Simulation summary

crystal	symmetry	method	result
Ga4AsSb3	Pmm2	PET-OMat-S (machine-learned potential)	unit cell volume 227.0 Å³; number of formula units Z 1
La2MnPt4Si3	P-4m2	DFT-r2SCAN	unit-cell volume (Z = 1) 186.3 Å³; volume per atom 18.63 Å³
hafnium titanium oxide HfTi₂O₆	C2	DFT-PBEsol	cell volume 375.4 Å³; number of atoms in the cell 18
NaIBr₂	R-3m	DFT-PBEsol	unit-cell volume (hexagonal axes) 445.4 Å³; number of atoms in the cell 12; volume per atom 37.12 Å³